Calculated properties

r2SCAN+rVV10 with HSE06 band edges run on defect chalcopyrite zinc gallium telluride, vacancy on the Te sublattice (V_Te), growth conditions most conducive to defect formation finished: charge-state +2 formation energy (EF at the VB maximum) = 1.41 eV, charge-state +1 formation energy (EF at the VB maximum) = 1.99 eV, charge-state 0 formation energy (EF at the VB maximum) = 1.98 eV, charge-state -1 formation energy (EF at the VB maximum) = 3.26 eV, charge-state -2 formation energy (EF at the VB maximum) = 4.70 eV